Simulation summary

lutetium orthoaluminate [Pnma], temperature: 600 K by r²SCAN => wavenumber below which vibrational modes carry 50% of the heat current 73 cm^-1, wavenumber below which vibrational modes carry 90% of the heat current 380 cm^-1
a-Si$_{0.315}$C$_{0.478}$N$_{0.207}$:H (8 at.% H, ρ = 2.088 g/cm³) by r²SCAN+rVV10 (remark: a learned potential made the glass) => tensile modulus 134 GPa, mean coordination number (MCN) 3.28, mean bond length 1.727 Å, ΔE$_{f}$ 0.0665 eV atom⁻¹, pressure (p) -3.3 GPa
Y$_{8}$C$_{5}$ [C2/m] by r²SCAN (remark: metallic, and in good metals electrons carry most of the heat) => Pugh ratio (K/G) 2.18, speed of longitudinal sound waves 5.17 km/s, shear wave velocity 2.76 km/s, Debye velocity 3.08 km/s, Θ$_{D}$ 333 K, minimum phonon thermal conductivity 0.78 W/m·K
HfZrRh$_{2}$As$_{2}$ [R3m] by PET-MAD-S 1.6+D3(BJ) (machine-learned potential) => Voigt–Reuss–Hill shear modulus 57.59 GPa, VRH Young's modulus 153.9 GPa, elastic stiffness constant C$_{11}$ 243.0 GPa, elastic stiffness constant C$_{12}$ 119.7 GPa, elastic stiffness constant C$_{13}$ 107.8 GPa, elastic stiffness constant C$_{33}$ 250.7 GPa